Calculated properties

* infinite-layer SrCuO2, +1.6% biaxial strain in (001), no Poisson relaxation: PBEsol+DMFT electronic heat capacity coefficient γ 2.668 mJ/(mol K²)
* VAlB (Cmcm): PBEsol+DMFT electronic heat capacity coefficient γ 5.292 mJ/(mol K²)
* CaIrCoSi2 (F222), F222 order: PBEsol+DMFT electronic heat capacity coefficient γ 4.680 mJ/(mol K²)
* Pd3Co2In2 (C2/m), -3% biaxial strain in the (100) plane: PBEsol+DMFT electronic heat capacity coefficient γ 71.40 mJ/(mol K²)
* ZrCoC (#189): PBEsol+DMFT electronic heat capacity coefficient γ 13.182 mJ/(mol K²)
* TiTe3 (P21/m): PBEsol+DMFT electronic heat capacity coefficient γ 3.936 mJ/(mol K²)
* MoReS4 (#12): PBEsol+DMFT electronic heat capacity coefficient γ 5.094 mJ/(mol K²)
* TaVIr10 (C2/m): PBEsol+DMFT electronic heat capacity coefficient γ 19.13 mJ/(mol K²)
* Pt3Ni5 (#123): PBEsol+DMFT electronic heat capacity coefficient γ 70.312 mJ/(mol K²)
* Pt5PdCu6 (P2/m), (001) surface, 6.5 Å film: PBEsol+DMFT electronic heat capacity coefficient γ 22.73 mJ/(mol K²)
* ScTaNi4Ga2 (P-6m2): PBEsol+DMFT electronic heat capacity coefficient γ 13.640 mJ/(mol K²)
* RhNiCu2(010) (#12), slab thickness = 3.8 Å: PBEsol+DMFT electronic heat capacity coefficient γ 27.232 mJ/(mol K²)
* TiNbWAl (#35): PBEsol+DMFT electronic heat capacity coefficient γ 6.128 mJ/(mol K²)
* vanadium(IV) telluride (VTe2) (#186): PBEsol+DMFT electronic heat capacity coefficient γ 17.247 mJ/(mol K²)
* RhNi3 (#139): PBEsol+DMFT electronic heat capacity coefficient γ 40.56 mJ/(mol K²)
* RuSn2 (#140): PBEsol+DMFT electronic heat capacity coefficient γ 4.884 mJ/(mol K²)
* TiAu2Cu (#123): PBEsol+DMFT electronic heat capacity coefficient γ 11.544 mJ/(mol K²)
* NiIrCu12 (#2): PBEsol+DMFT electronic heat capacity coefficient γ 20.02 mJ/(mol K²)
* AgTaNbMo3 (#35): PBEsol+DMFT electronic heat capacity coefficient γ 13.926 mJ/(mol K²)
* L12 Ni3Co (Pm-3m), +0.8% biaxial strain in the (001) plane: PBEsol+DMFT electronic heat capacity coefficient γ 108.60 mJ/(mol K²)
* Pt2Cu, (0001) film, about 13 Å thick, with Ni for the outermost Pt: PBEsol+DMFT electronic heat capacity coefficient γ 58.59 mJ/(mol K²)
* NbNi7 (#225): PBEsol+DMFT electronic heat capacity coefficient γ 42.944 mJ/(mol K²)
* ZrTiMn2Co2 (#20): PBEsol+DMFT electronic heat capacity coefficient γ 47.700 mJ/(mol K²)
* MoCrMnAl (F-43m): PBEsol+DMFT electronic heat capacity coefficient γ 26.856 mJ/(mol K²)